First-principles data

compound & symmetry & functional & result \\
\hline
Cs$_2$MgCdBr$_6$ & No. 166 & r²SCAN+rVV10 shifted to the HSE06 gap & refractive index at 589 nm (across c) 1.87; refractive index at 589 nm (along c) 1.88 \\
C$_{17}$H$_{15}$ClO$_3$S & No. 2 & r²SCAN+rVV10 shifted to the HSE06 gap & refractive index at 589 nm (at 32° from a) 1.72; refractive index at 589 nm (at 25° from c) 1.85; refractive index at 589 nm (at 43° from b) 2.01 \\